Formula, Space group, Case, Functional, Remark, Result
Ca₄LaO₁₀B₃, Cm, -, r²SCAN, -, elastic constant C33 160 GPa; elastic constant C44 33.3 GPa; elastic constant C66 49.0 GPa
SnSrBa, P6̄2m, -, r²SCAN, -, nearest neighbours (Sr–Sn) 3.38 Å; nearest neighbours (Ba–Sn) 3.75 Å
Ag₂GeTe₂Se, Cmc2₁, -, r2SCAN+rVV10 shifted to the HSE06 gap, -, calculated onset above band gap 0.20 eV; onset of direct absorption at 10 per μm 1.27 eV; direct absorption at 589 nm 19 per μm; efficiency of an ideal solar cell 0.5 μm thick by direct absorption 16.7 %
Mn₂Tb₃C₆, P6₃/m, -, r²SCAN, -, elastic constant (C11) 251 GPa; elastic constant (C12) 125 GPa; elastic constant (C13) 57.6 GPa; elastic constant (C33) 295 GPa; elastic constant (C44) 49.8 GPa
Mo₂AlLiO₈, P1̄, -, HSE, -, calculated band gap 5.01 eV
Cu₃CaBa₄O₉, Pm3̄n, -, r²SCAN, -, field gradient's asymmetry (Cu) 0.16; quadrupole coupling size (Cu) 51.8 MHz; highest NQR line (Cu) 26.0 MHz
LaRhB₂O₆, R3̄, -, r²SCAN, -, vibrational free energy (50 K) 96 meV/atom; vibrational free energy (100 K) 94 meV/atom; vibrational free energy (200 K) 86 meV/atom; vibrational free energy (298 K) 72 meV/atom; vibrational free energy (600 K) -1 meV/atom; vibrational free energy (1000 K) -150 meV/atom
Hg₂GeTe₄, I4̄, -, r2SCAN+rVV10, -, bulk modulus 33 GPa
Mo₂CaO₄, I4̄m2, -, HSE, -, calculated band gap 2.18 eV
Hf4AlSi4, C2/m, -, r²SCAN, -, energy of formation -0.76 eV per atom
Al₂TiSc, P4/mmm, -, r²SCAN, -, mean Bader charge (Sc) 1.27 e; mean Bader charge (Ti) 0.72 e; mean Bader charge (Al) -1.00 e
V₇B₄C₄, Immm, -, r²SCAN, -, elastic constant (C11) 618 GPa; elastic constant (C12) 170 GPa; elastic constant (C13) 123 GPa; elastic constant (C22) 545 GPa; elastic constant (C23) 160 GPa; elastic constant (C33) 624 GPa
Cmc2₁ Cs₂Se₃(010) with a Fm3̄m MgS(100) overlayer, -, -, r2SCAN+rVV10 with HSE06 band edges, -, valence offset (film less substrate) -0.59 eV; conduction offset (film less substrate) 1.61 eV
Sc₂Zn₂O₅, R3m, -, r²SCAN, -, mean phonon frequency (Zn) 175 cm-1; mean phonon frequency (Sc) 284 cm-1; mean phonon frequency (O) 424 cm-1
NbCa₂N₃, Cmce, -, r²SCAN, -, distance to the next valence band 0.10 eV
Th₇PbO₁₆, Fm3̄m, -, HSE, -, energy of formation -3.56 eV per atom
Al₂MgLa₈, Immm, -, r²SCAN, -, density 5.57 g/cm³
Ga₃Sc₁₀Ge₃, P6̄2m, -, r²SCAN, -, nearest neighbours (Sc–Ge) 2.75 Å; nearest neighbours (Sc–Ga) 2.76 Å
AgYOTe, P4/nmm, -, r²SCAN, -, shear modulus 37 GPa; Young's modulus 97 GPa
Suzuki phase MgLi₆Br₈, -, free holes, r2SCAN+SOC, -, Seebeck coefficient at 600 K (doping 1e+18 per cm³) 745 μV/K; Seebeck coefficient at 600 K (doping 1e+19 per cm³) 547 μV/K; Seebeck coefficient at 600 K (doping 1e+20 per cm³) 349 μV/K; Seebeck coefficient at 600 K (doping 1e+21 per cm³) 161 μV/K
PdNi₂AsTe, P2₁/m, -, r²SCAN, -, energy of formation -0.28 eV per atom
CaYbPBr, R3m, -, r2SCAN+rVV10, -, colour CIELAB (L*) 52; colour CIELAB (a*) -1; colour CIELAB (b*) -7; colour CIELAB (C*) 7
wurtzite GaAs, P6₃mc, shear strain of +4.5% between the [0001] and [112̄0] directions, DFT-LDA, -, energy relative to the unstrained cell 4.959 meV/atom; shear stress 1.578 GPa
β-Si₃N₄, P6₃/m, shear strain of +1.12% between the [0001] and [11̄00] directions, GGA-PBEsol, -, energy relative to the unstrained cell 0.396 meV/atom; shear stress 1.082 GPa
Ge₂S₃Te, P3m1, -, rSCAN, doubtful: it includes the strain energy of another functional's geometry, energy of formation -0.13 eV per atom
BaAg2TeSe4, I222, -, r2SCAN+rVV10, -, states at the Fermi level per eV per atom of its element (Ag 4d) 0.003; states at the Fermi level per eV per atom of its element (Ba 5d) 0.004; states at the Fermi level per eV per atom of its element (Te 5s) 0.00; states at the Fermi level per eV per atom of its element (Te 5p) 0.038; states at the Fermi level per eV per atom of its element (Se 4p) 0.015
CsPBr₃, P1̄, -, HSE, -, calculated least direct gap 2.61 eV; calculated band gap with spin-orbit coupling 2.58 eV
crystalline Ti₃Cd on a-ZrO₂, -, -, r²SCAN, a learned potential made the glass, work function of the parted electrode 3.689 eV; unrelaxed work of separation 3.920 J/m²
Pd₄Nb, I4/m, ε_biax = -1.5% in the (001) plane, r²SCAN, -, volume 15.1 Å³ per atom
SrN, C2/m, -, r2SCAN and HSE06, -, electronic permittivity 6.75; ionic permittivity 7.07; refractive index 2.60; birefringence 0.515; reflectance below the gap 0.197; electronic polarisability 6.71 Å³ per formula unit
TiGeO₄, P2₁/c, interstitial H atom, r2SCAN with HSE06 band edges, further charges may be stable, unpaired electrons (charge +1) 0.00; unpaired electrons (charge 0) 1
Ho3OsO7, C2221, -, r²SCAN, 4f levels left out, calculated band gap 1.11 eV